Calculated properties

## Rb2Fe3SnF12 (R-3m)
PBE+U results
cell volume V (hexagonal axes): 955.8 Å³
number of formula units Z: 3

## ordered Sc0.5In1.5ZnN (Amm2)
r2SCAN results
unit cell volume: 270.4 Å³
number of atoms in the cell: 16

## ZrTiSi3 (Cmmm)
PBEsol results
unit cell volume (20 atoms): 334.9 Å³
volume per atom: 16.74 Å³

## ScFePd (Imma)
MACE-MPA-0 (machine-learned potential) results
unit cell volume (12 atoms): 194.3 Å³